Crystal  Symmetry  Case  Method  Result
Ti<sub>3</sub>CTe  Pnma  -  r2SCAN+rVV10  volume 15.1 Å³ per atom
3R-molybdenum sulfide selenide  R3m  neutral Mo vacancy, at the Mo-rich extreme  r2SCAN+rVV10  unrelaxed formation energy 6.78 eV; change of net moment 0.0 μB